{"compound": "Be3Bi2P4", "space_group": "P1", "method": "r2SCAN+rVV10", "density [g/cm3]": 5.25, "energy above the lowest-energy combination of other phases [meV atom⁻¹]": 55, "cohesive energy per atom [eV/atom]": 3.67, "DOS at the Fermi level [per eV per atom]": 0.04}